Simulation summary

Y3Sc2Sn3 (P63/mcm), (0001) surface | r²SCAN | adsorption energy of intact CH<sub>4</sub> (r²SCAN): -0.33 eV